{"formula": "TiGe3O8", "sg": "C222", "xc": "GGA-PBEsol", "mean linear thermal expansion coefficient at 300 K [10⁻⁶/K]": 4.151, "mean Grüneisen parameter at 300 K": 0.826, "heat capacity at constant pressure at 300 K [J/(mol K)]": 214.8, "entropy at 298.15 K [J/(mol K)]": 185.8}
{"formula": "Mg2SnGeN4", "sg": "Pmn2_1", "xc": "r2SCAN meta-GGA", "vibrational entropy (50 K) [J/(mol K)]": 5.6, "vibrational entropy (100 K) [J/(mol K)]": 24.8, "vibrational entropy (200 K) [J/(mol K)]": 75.2, "vibrational entropy (298 K) [J/(mol K)]": 124.8, "vibrational entropy (600 K) [J/(mol K)]": 238.4, "vibrational entropy (1000 K) [J/(mol K)]": 334.4}
{"formula": "HfNi6Ge6", "sg": "P6/mmm", "case": "-0.75% biaxial strain in the (0001) plane", "xc": "PBEsol+DMFT", "electronic heat capacity coefficient γ [mJ/(mol K²)]": 23.56}
{"formula": "MnIr2Ga4", "sg": "R-3m", "xc": "r2SCAN meta-GGA", "energy above hull [meV/atom]": 0.0, "cohesive energy [eV/atom]": 4.62, "states at Fermi level [per eV per atom]": 0.25, "unenhanced Sommerfeld coefficient [mJ/(mol K²)]": 4.13, "density [g/cm³]": 11.25, "formation energy with spin-orbit coupling [eV/atom]": -0.485}
{"formula": "Zr6NiZn5", "sg": "Immm", "xc": "r2SCAN meta-GGA", "energy above hull [meV/atom]": 45, "cohesive energy [eV/atom]": 4.15, "states at Fermi level [per eV per atom]": 0.30, "unenhanced Sommerfeld coefficient [mJ/(mol K²)]": 8.5, "density [g/cm³]": 7.14}
{"formula": "tellurium (Te)", "sg": "P3_121", "case": "at 2 GPa", "xc": "r2SCAN meta-GGA", "lowest optical phonon at the zone centre (negative if imaginary) [cm⁻¹]": 88.43, "mean linear thermal expansion coefficient at 300 K [10⁻⁶/K]": 14.15, "mean Grüneisen parameter at 300 K": 1.042, "heat capacity at constant pressure at 300 K [J/(mol K)]": 24.81, "entropy at 298.15 K [J/(mol K)]": 48.13, "expt.": "Te (P3121) at ambient pressure: heat capacity = 25.5 J/(mol K) (273 to 373 K, mean over range); Te (hexagonal (trigonal symmetry), P3121) at ambient pressure: standard entropy = 11.88 cal/(mol K) (298 K); Te (hexagonal, P3121) at ambient pressure: linear thermal expansion coefficient = 17 10⁻⁶/K (polycrystal, 295 K); Te (trigonal, P3121) at ambient pressure: Grüneisen parameter = 0.83 (298 K)"}
{"formula": "a-Se-Ge-S (24 at.% Ge and 16 at.% S, balance Se)", "xc": "r2SCAN+rVV10", "remark": "a learned potential made the glass", "vibrational entropy at 300 K [k_B per atom]": 4.64, "zero-point energy [meV/atom]": 31.2}
{"formula": "CaLaIrGe2", "sg": "C2/m", "xc": "r2SCAN meta-GGA", "energy above hull [meV/atom]": 37, "cohesive energy [eV/atom]": 5.02, "states at Fermi level [per eV per atom]": 0.52, "unenhanced Sommerfeld coefficient [mJ/(mol K²)]": 6.15, "density [g/cm³]": 7.31, "formation energy with spin-orbit coupling [eV/atom]": -0.839}